Calculated properties

At the r2SCAN, against HSE06's band edges level, Be on B's site in MgB2C2 [P-3m1] shows a dopant acceptor ionization energy E_A − E_V of 0.04 eV and a depth of the defect's deepest level from the nearer band edge of 0.04 eV.